Simulation summary

crystal, space group, theory, reflectance at 450 nm [%], reflectance at 550 nm [%], reflectance at 633 nm [%], reflectance at 650 nm [%]
Na3B20, Cmmm, r2SCAN meta-GGA, 19, 14, 10, 9
TaPd₅P, #123, r2SCAN meta-GGA, 49, 56, 61, 60
Hf₂IrIn, #123, r2SCAN meta-GGA, 48, 50, 49, 50
La₃PdPt₃, #44, r2SCAN meta-GGA, 49, 46, 44, 44
Hf₄Ni₂SbP, #6, r2SCAN meta-GGA, 41, 41, 45, 46
Rh8Pt2Sn, C2/m, r2SCAN meta-GGA, 72, 76, 79, 79
La2IrZnC, P4/mmm, r2SCAN meta-GGA, 46, 55, 59, 60
Y₆Ru₂Cu, #71, r2SCAN meta-GGA, 55, 56, 55, 55